Computed values

Within r²SCAN with HSE06 band edges, IrSn/amorphous ZrO2 (remark: a learned potential made the glass; doubtful) is found to have a ΦBp of 3.579 eV.
Ge at the P position in Zn7P10 (space group #43) (site multiplicity 16, Wyckoff letter b, coordinates 0.05, 0.37, 0.6) was studied in DD-RSH-CAM, where its (+/0) charge transition level above the VBM equals 0.42 eV, its (+/0) charge transition level below the CBM equals 1.65 eV, its (0/−) charge transition level above the VBM equals 0.53 eV and its (0/−) charge transition level below the CBM equals 1.54 eV.
Within r²SCAN+rVV10, aluminum magnesium oxide glass (Al0.68Mg0.32O1.34) (remark: a learned potential made the glass; this method failed its lab check; its conductivities tend to be low) is found to have a κAF at 600 K of 1.82 W/m-K.
Within r²SCAN+U, Ba5Cr5O14 (space group #12) is found to have a NV (300 K) of 7.4e+20 cm^-3, a valence-band separation Ev1 − Ev2 within the VBM spin channel of 0.08 eV and a splitting between the highest spin-up and highest spin-down valence states of 0.66 eV.
Within r²SCAN+rVV10, AgMgCl4 (space group #14) is found to have an E_above_hull of 27 meV atom⁻¹, a cohesive energy of 3.08 eV atom⁻¹ and a mass per unit volume of 3.33 g/cm3.
Within r2SCAN, Cs3Tl(SeO3)2 (space group #164) is found to have a CBM effective mass of 0.73 m₀.
Within r2SCAN, the 119Sn Mössbauer spectrum of La2NiPt3Sn4 (space group #115) is found to have a site-averaged isomer shift δIS (CaSnO3 or SnO2 reference) of 1.59 mm/s.
Li2IrSi3 (10-11) (space group #194) (terminated by Li over Si (out of LiSi) and Ir and, on the other side, terminated by Li (out of LiSi) over 2 Si, Ir, 2 Si, Li, LiSi and Ir) was studied in r2SCAN, where its avg. surface energy γs equals 1.35 J m⁻² and its average isotropic surface stress (positive = tensile) equals 0.8 N/m.
Nb3AlB4 (space group Pmmm) was studied in r2SCAN, where its Bader partial charge averaged over Nb sites equals 1.04 e, its Bader partial charge averaged over Al sites equals 0.83 e and its Bader partial charge averaged over B sites equals -0.98 e.
Within AM05, Fe3PtNi2 (space group #65) ([001]–[100] shear strain: +3.6%) is found to have a DOS near EF (about ±0.2 eV) of 0.623 states/eV per atom, a spin polarization around the Fermi energy of -40.83 % and a maximum site-projected spin moment of 2.682 Bohr magnetons.
Rb2TlCl3 (space group Immm) was studied in r²SCAN+rVV10, where its mh* (∥ b) equals 0.42 m₀ and its hole mass along the a-axis equals 16 m₀.
Mg2CdZn2Te5 (space group #119) was studied in strained cells' levels (r²SCAN, without spin-orbit coupling), where its hole deformation potential Ξh equals 2.3 eV.